Compound, Symmetry, Method, n(0), High-frequency dielectric constant ε∞, n at 589 nm, Long-wavelength Δn, Optical anisotropy Δn (589 nm), Photon energy hν at the 1 per micron onset of direct absorption [eV]
K2BaRuO4, I-4m2, r2SCAN shifted to the HSE06 gap, 2.07, 4.29, 2.00, 0.331, 0.417, 1.61